crystal	symmetry	method	result
NaGeAs	R3m	MS1	volume of the conventional unit cell (hexagonal axes, 9 atoms) 212.9 Å³; volume per atom 23.65 Å³
BaAu4Al	C2/m	DFT (r2SCAN)	conventional cell volume (Z = 4) 551.3 Å³
FeRh3	P-6m2	DFT (r2SCAN)	unit cell volume (Z = 1) 53.84 Å³; volume per atom 13.46 Å³
B5N4Sb	Imm2	PET-OMat-S (machine-learned potential)	cell volume V (20 atoms) 160.7 Å³; volume per atom 8.034 Å³
ScHfNi2Al4	Amm2	DFT (r2SCAN)	volume of the unit cell (Z = 2) 247.8 Å³
Hf3ZnB4	P-6m2	DFT (r2SCAN)	unit cell volume (8 atoms) 98.56 Å³; volume per atom 12.32 Å³
delafossite ScCuO2	R-3m	vdW-DF3-opt1	unit cell volume (hexagonal axes) 151.1 Å³; number of formula units Z 3
Pd9Ag2Au	P-3m1	hybrid DFT (HSE06)	unit cell volume (12 atoms) 186.3 Å³